Simulation summary

formula  symmetry  method  result
CuBiBa₂S₅  Cmc2₁, #36  r2SCAN+rVV10  hull distance 102 meV atom⁻¹; E_coh 4.17 eV/atom; DOS at EF 0.40 per eV per atom; Sommerfeld constant without mass enhancement 8.46 mJ/(mol K²); crystal density 5.02 g/cm³; E_form (SOC) -1.183 eV/atom
AlZnCa₄  P4/mmm, #123  r²SCAN  hull distance 33 meV atom⁻¹; E_coh 2.40 eV/atom; DOS at EF 0.75 per eV per atom; Sommerfeld constant without mass enhancement 10.56 mJ/(mol K²); crystal density 2.27 g/cm³
Cr₃V₃C  Fd-3m, #227  r²SCAN  hull distance 154 meV atom⁻¹; E_coh 4.68 eV/atom; DOS at EF 0.24 per eV per atom; Sommerfeld constant without mass enhancement 3.99 mJ/(mol K²); crystal density 6.65 g/cm³
Cr₂LaB₆  Immm, #71  r²SCAN  hull distance 28 meV atom⁻¹; E_coh 5.85 eV/atom; DOS at EF 0.32 per eV per atom; Sommerfeld constant without mass enhancement 6.84 mJ/(mol K²); crystal density 5.85 g/cm³
AuAg₂Sr₃  Cmmm, #65  r²SCAN  hull distance 61 meV atom⁻¹; E_coh 2.83 eV/atom; DOS at EF 0.76 per eV per atom; Sommerfeld constant without mass enhancement 10.80 mJ/(mol K²); crystal density 6.49 g/cm³; E_form (SOC) -0.409 eV/atom
Mn₂La₃C₆  P6₃/m, #176  r²SCAN  hull distance 27 meV atom⁻¹; E_coh 6.10 eV/atom; DOS at EF 0.04 per eV per atom; Sommerfeld constant without mass enhancement 1.1 mJ/(mol K²); crystal density 5.99 g/cm³
BiCo₂Sc₅  I4/mcm, #140  r²SCAN  hull distance 57 meV atom⁻¹; E_coh 4.33 eV/atom; DOS at EF 0.45 per eV per atom; Sommerfeld constant without mass enhancement 8.48 mJ/(mol K²); crystal density 5.52 g/cm³; E_form (SOC) -0.332 eV/atom
GaY₂Si  P2₁/m, #11  r²SCAN  hull distance 0.0 meV atom⁻¹; E_coh 4.79 eV/atom; DOS at EF 0.37 per eV per atom; Sommerfeld constant without mass enhancement 3.48 mJ/(mol K²); crystal density 5.02 g/cm³
RhAg₇F₁₂  R-3, #148  r²SCAN  hull distance 70 meV atom⁻¹; E_coh 3.10 eV/atom; DOS at EF 0.41 per eV per atom; Sommerfeld constant without mass enhancement 19.2 mJ/(mol K²); crystal density 6.06 g/cm³
Mg2CuAl  P4mm  r²SCAN  hull distance 107 meV atom⁻¹; E_coh 2.78 eV/atom; DOS at EF 0.33 per eV per atom; Sommerfeld constant without mass enhancement 3.08 mJ/(mol K²); crystal density 3.34 g/cm³
GaMnCr₄  C2/m, #12  r²SCAN  hull distance 51 meV atom⁻¹; E_coh 3.36 eV/atom; DOS at EF 0.74 per eV per atom; Sommerfeld constant without mass enhancement 10.38 mJ/(mol K²); crystal density 6.79 g/cm³
Gd2V2O7  Fd-3m  r²SCAN  hull distance 72 meV atom⁻¹; E_coh 6.57 eV/atom; DOS at EF 0.12 per eV per atom; Sommerfeld constant without mass enhancement 3.2 mJ/(mol K²); crystal density 6.85 g/cm³
Cu₉Mg₂Ho  P6₃/mmc, #194  r²SCAN  hull distance 0.0 meV atom⁻¹; DOS at EF 0.38 per eV per atom; Sommerfeld constant without mass enhancement 10.7 mJ/(mol K²); crystal density 7.68 g/cm³
In₆Au₃Ba₂  P-62m, #189  r²SCAN  hull distance 39 meV atom⁻¹; E_coh 3.18 eV/atom; DOS at EF 0.45 per eV per atom; Sommerfeld constant without mass enhancement 11.8 mJ/(mol K²); crystal density 8.58 g/cm³; E_form (SOC) -0.577 eV/atom
AlMgYCa  F-43m, #216  r²SCAN  hull distance 64 meV atom⁻¹; E_coh 3.10 eV/atom; DOS at EF 0.41 per eV per atom; Sommerfeld constant without mass enhancement 3.84 mJ/(mol K²); crystal density 2.86 g/cm³
Sn₃Ga₂Sr₂  Cmcm, #63  r²SCAN  hull distance 116 meV atom⁻¹; E_coh 3.16 eV/atom; DOS at EF 0.43 per eV per atom; Sommerfeld constant without mass enhancement 7.07 mJ/(mol K²); crystal density 5.57 g/cm³; E_form (SOC) -0.444 eV/atom